DFT (r2SCAN) predicts that monoclinic ZrTi2Ni2Pd2As4 (space group Pm, monoclinic) has a Bader partial charge averaged over Zr sites of 1.65 e, a Bader partial charge averaged over Ti sites of 1.47 e, a Bader partial charge averaged over Ni sites of -0.18 e, a Bader partial charge averaged over Pd sites of -0.44 e and a Bader partial charge averaged over As sites of -0.84 e.

DFT (r2SCAN) gives Ba3In2(PO4)4 (space group P21/c) a Bader partial charge averaged over Ba sites of 1.69 e, a Bader partial charge averaged over In sites of 2.12 e, a Bader partial charge averaged over P sites of 3.87 e and a Bader partial charge averaged over O sites of -1.55 e.

DFT (r2SCAN) predicts that tetragonal Mg2TiAl5 (space group I4/mmm, tetragonal) has a Bader partial charge averaged over Mg sites of 1.48 e, a Bader partial charge averaged over Ti sites of 0.92 e and a Bader partial charge averaged over Al sites of -0.78 e.

r2SCAN+U gives trigonal Ba2NiPtO6 (space group P-3m1, trigonal) a Bader partial charge averaged over Ba sites of 1.65 e, a Bader partial charge averaged over Ni sites of 1.46 e, a Bader partial charge averaged over Pt sites of 1.48 e and a Bader partial charge averaged over O sites of -1.04 e.